Computed values

r2SCAN+rVV10 run on Cs3Ce3SnSe8 in R-3m, rhombohedral finished: site moments (Ce) = 0.81 μB
r2SCAN+U run on CaMnO3 in Cmcm finished: site moments (Mn) = 2.64 μB [measured: CaMnO3 (orthorhombic perovskite, Pnma): ordered moment 2.75 μB (for Mn)]